Simulation summary

compound	space group	case	theory	remark	result
Be5Te3Se2	I-4m2	interstitial Be, in the growth that favours it most	r2SCAN with HSE06 band edges	further charges may be stable	formation energy with Fermi level at valence band top (charge +2) 0.94 eV; formation energy with Fermi level at valence band top (charge +1) 2.24 eV; formation energy with Fermi level at valence band top (charge 0) 4.31 eV
SrMg2Sb2	P-3m1	C on Sb's site, in the growth that favours it most	r2SCAN+rVV10 with HSE06 band edges	-	formation energy with Fermi level at valence band top (charge 0) 3.05 eV; formation energy with Fermi level at valence band top (charge -1) 3.09 eV
SrCaSn	No. 62	boron substitutional on tin, growth conditions giving the lowest defect formation energy	r2SCAN with HSE06 band edges	-	formation energy with Fermi level at valence band top (charge 0) 2.28 eV; formation energy with Fermi level at valence band top (charge -1) 2.72 eV
LuYO2(O2)	No. 8	vacancy on the yttrium sublattice, host decomposition products as atomic reservoirs	r2SCAN with HSE06 band edges	further charges may be stable	formation energy with Fermi level at valence band top (charge -2) 6.70 eV; formation energy with Fermi level at valence band top (charge -3) 9.12 eV
Bi2Mo3O12	P21/c	Sn on Bi's site, site 4e at 0.09 0.13 0.42, in the growth that favours it most	r2SCAN with HSE06 band edges	-	formation energy with Fermi level at valence band top (charge 0) 1.96 eV; formation energy with Fermi level at valence band top (charge -1) 3.89 eV
Ga4TiO8	No. 12	nickel substitutional on gallium, 4i site, fractional coordinates 0.24, 0, 0.64, growth regime where this defect forms most readily	r2SCAN with HSE06 band edges	further charges may be stable	formation energy with Fermi level at valence band top (charge 0) 0.99 eV; formation energy with Fermi level at valence band top (charge -1) 3.03 eV
alpha-SrCN2	Pnma	P on N's site, site 4c at 0.42 0.25 0.32, in the growth that favours it most	r2SCAN with HSE06 band edges	further charges may be stable	formation energy with Fermi level at valence band top (charge +1) 0.64 eV; formation energy with Fermi level at valence band top (charge 0) 1.65 eV
Sr2Al6O11	No. 58	silicon substitutional on aluminum, lattice site 8h, frac. coords 0.12 0.29 0.21, in the growth limit where the defect forms most readily	r2SCAN with HSE06 band edges	-	formation energy with Fermi level at valence band top (charge +1) -3.52 eV; formation energy with Fermi level at valence band top (charge -1) 7.29 eV
BiTaO4	Pnna	interstitial Ta, in the growth that favours it most	r2SCAN with HSE06 band edges	further charges may be stable	formation energy with Fermi level at valence band top (charge +5) -9.84 eV; formation energy with Fermi level at valence band top (charge +4) -6.50 eV; formation energy with Fermi level at valence band top (charge +3) -3.68 eV; formation energy with Fermi level at valence band top (charge +1) 2.29 eV
SrCa8As6	R-3	La on Sr's site, in the growth that favours it most	r2SCAN+rVV10 with HSE06 band edges	further charges may be stable	formation energy with Fermi level at valence band top (charge +1) -0.77 eV; formation energy with Fermi level at valence band top (charge -1) 3.09 eV; formation energy with Fermi level at valence band top (charge -2) 5.23 eV
tribarium silicate	No. 140	arsenic substitutional on silicon, growth conditions giving the lowest defect formation energy	r2SCAN with HSE06 band edges	further charges may be stable	formation energy with Fermi level at valence band top (charge +1) -1.92 eV; formation energy with Fermi level at valence band top (charge 0) 1.47 eV; formation energy with Fermi level at valence band top (charge -1) 4.11 eV
SnSiSe3	No. 14	antisite selenium on the tin sublattice, growth conditions giving the lowest defect formation energy	r2SCAN+rVV10 with HSE06 band edges	further charges may be stable	formation energy with Fermi level at valence band top (charge +2) 1.38 eV; formation energy with Fermi level at valence band top (charge +1) 1.62 eV; formation energy with Fermi level at valence band top (charge 0) 1.69 eV; formation energy with Fermi level at valence band top (charge -2) 3.51 eV